SrGeF6 (R-3)
functional: r2SCAN
cell volume (hexagonal axes, 24 atoms): 293.8 Å³

hexagonal HfAuB₄ (P6/mmm, #191)
functional: MS2
cell volume (6 atoms): 61.50 Å³
volume per atom: 10.25 Å³

hexagonal LiCaSn (P-6m2, #187)
functional: r2SCAN+SOC
cell volume: 225.1 Å³
number of atoms in the cell: 9

monoclinic NbW₃S₄Se₄ (Pm, #6)
functional: PBE+D3(BJ)
cell volume: 226.8 Å³
number of formula units Z: 1

half-Heusler LiMgBi (F-43m, #216)
functional: PBE
cell volume: 318.4 Å³
number of formula units Z: 4
volume per atom: 26.53 Å³

RbCsAuBi (Ama2)
functional: SevenNet-0 (machine-learned potential)
cell volume (Z = 4): 695.8 Å³

orthorhombic WSi₅C₆ (C222, #21)
functional: r2SCAN+SOC
cell volume (Z = 2): 262.0 Å³

cubic Zr₄CN₃ (Pm-3m, #221)
functional: r2SCAN
cell volume: 98.40 Å³
number of atoms in the cell: 8

orthorhombic PdSn₄ (Ccce, #68)
functional: vdW-DF-C09
cell volume (20 atoms): 486.7 Å³

monoclinic ordered Si₀.₂₅Ge₀.₇₅ (C2/m, #12)
functional: PBEsol
cell volume: 354.9 Å³
number of atoms in the cell: 16

monoclinic ZnTeO₄ (P2/c, #13)
functional: PET-OMat-S+D3(BJ) (machine-learned potential)
cell volume (Z = 2): 136.7 Å³

CuAs3O8 (C2/m)
functional: SevenNet-0 (machine-learned potential)
cell volume: 342.3 Å³
number of atoms in the cell: 24
volume per atom: 14.26 Å³

orthorhombic Hf₂Co₇NiGa₆ (Fmm2, #42)
functional: PBEsol
cell volume: 789.3 Å³
number of formula units Z: 4
volume per atom: 12.33 Å³

PtCu6Al7 (P2/m)
functional: BEEF-vdW
cell volume: 193.5 Å³
number of formula units Z: 1

tetragonal Y₄MnFeZn₂C₂ (I4/mmm, #139)
functional: HSEsol
remark: doubtful
cell volume: 379.0 Å³
number of formula units Z: 2

monoclinic Zr₃InS (C2/m, #12)
functional: r2SCAN
cell volume: 422.4 Å³
number of atoms in the cell: 20